First-principles data

When Y₄SnGeSe₂ (space group P2/m) is calculated with vdW-DF3-opt2, the unit cell volume is 204.0 Å³, the number of formula units Z is 1 and the volume per atom is 25.49 Å³.
When C₃₂H₃₄N₂O₂S₂ (space group P-1) is calculated with r2SCAN+D3(BJ), the unit cell volume (Z = 1) is 645.8 Å³ and the volume per atom is 8.969 Å³.
We ran SevenNet-l3i5 (machine-learned potential) on Sc₈AsP₅Se₂ (space group Immm) and found that its cell volume V (Z = 2) is 622.1 Å³.
When Cs₃Mo₂Cl₉ (space group P-3m1) is calculated with r2SCAN+rVV10, the cell volume V (Z = 1) is 395.5 Å³ and the volume per atom is 28.25 Å³.
We ran DFT-PBEsol on TiPd₅ (space group Cmmm) and found that its conventional cell volume (12 atoms) is 174.1 Å³ and its volume per atom is 14.51 Å³.
When NbRuGe (space group P-6m2) is calculated with WC, the unit cell volume (Z = 1) is 45.98 Å³.
When L10 VRh is calculated with DFT-HSE06, the cell volume V (2 atoms) is 26.35 Å³.
We ran PET-OMat-S (machine-learned potential) on LaMnCoP₂ (space group I-4m2) and found that its cell volume V is 160.5 Å³ and its number of atoms in the cell is 10.
We ran DFT-PBEsol on V3Zn (space group Pmm2) and found that its unit cell volume (Z = 1) is 52.63 Å³.
We ran DFT-PBEsol on Ti₇Au (space group P4/mmm) and found that its volume of the conventional unit cell is 132.3 Å³ and its number of atoms in the cell is 8.
We ran DFT-PBEsol on vacancy-ordered double perovskite Cs2SnCl6 (space group Fm-3m) and found that its cell volume is 1107 Å³ and its number of atoms in the cell is 36.
We ran PET-OMat-S (machine-learned potential) on La₆InSn₂ (space group P-62m) and found that its unit cell volume (Z = 1) is 305.7 Å³.
We ran r2SCAN+D3 on NbMn2 (space group P63/mmc) and found that its volume of the unit cell is 172.7 Å³ and its number of atoms in the cell is 12.
We ran r2SCAN-L on Mo₂SiGe₃ (space group Amm2) and found that its unit cell volume is 177.9 Å³ and its number of formula units Z is 2.
When NaCaMnO₄ (space group Cmcm) is calculated with r2SCAN+U, the volume of the unit cell is 380.5 Å³, the number of formula units Z is 4 and the volume per atom is 13.59 Å³.
When WTi₃C₄ (space group I4/mmm) is calculated with DFT-PBEsol, the unit cell volume (Z = 2) is 158.4 Å³.
We ran PET-OMat-S (machine-learned potential) on Zn₄SnGeSi₂As₈ (space group P1) and found that its unit cell volume is 380.4 Å³ and its number of formula units Z is 1.
We ran PBEsol+U on LiScO2 (space group R-3m) and found that its unit cell volume (hexagonal axes, 12 atoms) is 147.9 Å³.
We ran rev-vdW-DF2 on Li₂ClI (space group P4mm) and found that its volume of the conventional unit cell is 96.34 Å³ and its number of atoms in the cell is 4.
We ran DFT-PBEsol on Sc₂AgGa₂ (space group P4/mbm) and found that its volume of the unit cell is 183.5 Å³, its number of formula units Z is 2 and its volume per atom is 18.35 Å³.
When LiInW₂O₈ (space group P2) is calculated with PBE+U, the volume of the unit cell is 145.5 Å³ and the number of atoms in the cell is 12.
When Sc3AlN4 (space group P21/m) is calculated with DFT-PBE, the unit-cell volume (16 atoms) is 172.8 Å³ and the volume per atom is 10.80 Å³.
We ran PET-MAD-S 1.6 (machine-learned potential) on PtPd3P (space group C2/m) and found that its unit cell volume (Z = 4) is 303.7 Å³.
We ran DFT-PBEsol on Zr₂CAl MAX phase and found that its unit cell volume (8 atoms) is 136.0 Å³.